[r²SCAN+rVV10] melt-quenched amorphous BCN (atomic ratio B:C:N = 55:28:17, 2.530 g/cm3) (remark: a learned potential made the glass): average BEC of B = 1.64 e, average BEC of C = -1.76 e, average BEC of N = -2.38 e
[r²SCAN+rVV10] amorphous Si76B24 oxide (remark: a learned potential made the glass): average BEC of B = 2.24 e, average BEC of O = -1.60 e, average BEC of Si = 3.23 e
[r²SCAN+rVV10] melt-quenched amorphous Sn23.3Ga12O64.7 (remark: a learned potential made the glass): average BEC of Ga = 3.09 e, average BEC of O = -2.04 e, average BEC of Sn = 4.07 e
[r²SCAN+rVV10] melt-quenched amorphous SbS (atomic ratio Sb:S = 16:84) (remark: a learned potential made the glass): average BEC of S = -0.50 e, average BEC of Sb = 2.63 e
[r²SCAN+rVV10] melt-quenched amorphous AsSbPS (atomic ratio As:Sb:P:S = 50:9:9:32) (remark: a learned potential made the glass): average BEC of As = 0.46 e, average BEC of P = 1.18 e, average BEC of S = -1.84 e, average BEC of Sb = 2.84 e
[r²SCAN+rVV10] melt-quenched amorphous Al21.9B10.7Na4.9Si3.7O58.8 (remark: a learned potential made the glass): average BEC of Al = 2.67 e, average BEC of B = 2.12 e, average BEC of Na = 1.11 e, average BEC of O = -1.67 e, average BEC of Si = 3.06 e
[r²SCAN+rVV10] melt-quenched amorphous Sn20.3In7.1Si5Zn3.2O64.4 (remark: a learned potential made the glass): average BEC of In = 3.35 e, average BEC of O = -2.00 e, average BEC of Si = 3.32 e, average BEC of Sn = 4.01 e, average BEC of Zn = 2.22 e
[r²SCAN+rVV10] melt-quenched amorphous In15.3Sn13.4Al8.6O62.7 (remark: a learned potential made the glass): average BEC of Al = 2.89 e, average BEC of In = 3.30 e, average BEC of O = -2.06 e, average BEC of Sn = 3.99 e
[r²SCAN+rVV10] melt-quenched amorphous Si19.6La10.5Ti4.9O64.9 (remark: a learned potential made the glass): average BEC of La = 4.05 e, average BEC of O = -1.98 e, average BEC of Si = 3.37 e, average BEC of Ti = 4.09 e
[r²SCAN+rVV10] melt-quenched amorphous Zn22.5Al10.8Ge6.5In3.5O56.8 (remark: a learned potential made the glass): average BEC of Al = 2.71 e, average BEC of Ge = 3.34 e, average BEC of In = 3.17 e, average BEC of O = -1.92 e, average BEC of Zn = 2.10 e
[r²SCAN+rVV10] amorphous Zn71Sn29 oxide (remark: a learned potential made the glass): average BEC of O = -2.07 e, average BEC of Sn = 3.94 e, average BEC of Zn = 2.16 e
[r²SCAN+rVV10] amorphous Ti58Nb23Bi14Si5 oxide (remark: a learned potential made the glass): average BEC of Bi = 4.63 e, average BEC of Nb = 6.27 e, average BEC of O = -2.63 e, average BEC of Si = 4.13 e, average BEC of Ti = 5.23 e
[r²SCAN+rVV10] amorphous Al37Si34B29 oxynitride with 24% N (remark: a learned potential made the glass): average BEC of Al = 2.80 e, average BEC of B = 2.10 e, average BEC of N = -2.05 e, average BEC of O = -1.75 e, average BEC of Si = 3.16 e
[r²SCAN+rVV10] melt-quenched amorphous Si26.8B12O40.4N20.8 (remark: a learned potential made the glass; the cells have voids): average BEC of B = 2.04 e, average BEC of N = -2.00 e, average BEC of O = -1.71 e, average BEC of Si = 3.22 e
[r²SCAN+rVV10] melt-quenched amorphous Al25.8Si13.7B3.4O28.5N28.5 (remark: a learned potential made the glass): average BEC of Al = 2.74 e, average BEC of B = 1.93 e, average BEC of N = -2.26 e, average BEC of O = -1.97 e, average BEC of Si = 3.13 e
[r²SCAN+rVV10] melt-quenched amorphous AsSbTeSe (atomic ratio As:Sb:Te:Se = 12:19:38:31) (remark: a learned potential made the glass): average BEC of As = 1.45 e, average BEC of Sb = 3.51 e, average BEC of Se = -2.05 e, average BEC of Te = -0.55 e
[r²SCAN+rVV10] melt-quenched amorphous Hf21.9Al16.5O48.1N13.6 (remark: a learned potential made the glass): average BEC of Al = 2.90 e, average BEC of Hf = 4.74 e, average BEC of N = -2.86 e, average BEC of O = -2.35 e
[r²SCAN+rVV10] melt-quenched amorphous Hf17.2Zr7.9Ta5Al3O67 (remark: a learned potential made the glass): average BEC of Al = 3.15 e, average BEC of Hf = 5.10 e, average BEC of O = -2.48 e, average BEC of Ta = 5.89 e, average BEC of Zr = 5.12 e
[r²SCAN+rVV10] melt-quenched amorphous Ti21.4Nb8Si2.6O68 (remark: a learned potential made the glass): average BEC of Nb = 6.20 e, average BEC of O = -2.53 e, average BEC of Si = 4.13 e, average BEC of Ti = 5.17 e
[r²SCAN+rVV10] melt-quenched amorphous Si25.6La7.6Zr5O40.2N21.6 (remark: a learned potential made the glass): average BEC of La = 4.07 e, average BEC of N = -2.47 e, average BEC of O = -2.10 e, average BEC of Si = 3.28 e, average BEC of Zr = 4.57 e
[r²SCAN+rVV10] amorphous Ge44Te32Se24 (remark: a learned potential made the glass): average BEC of Ge = 2.33 e, average BEC of Se = -2.07 e, average BEC of Te = -1.68 e
[r²SCAN+rVV10] melt-quenched amorphous Sn21.7Ge9.3Zn3.4O65.5 (remark: a learned potential made the glass): average BEC of Ge = 3.63 e, average BEC of O = -2.00 e, average BEC of Sn = 4.13 e, average BEC of Zn = 2.27 e
[r²SCAN+rVV10] melt-quenched amorphous GeAsSe (atomic ratio Ge:As:Se = 47:16:37) (remark: a learned potential made the glass): average BEC of As = -0.62 e, average BEC of Ge = 1.73 e, average BEC of Se = -1.98 e
[r²SCAN+rVV10] melt-quenched amorphous Si28.8Ca6.8O64.4 (remark: a learned potential made the glass; the cells have voids): average BEC of Ca = 2.31 e, average BEC of O = -1.67 e, average BEC of Si = 3.19 e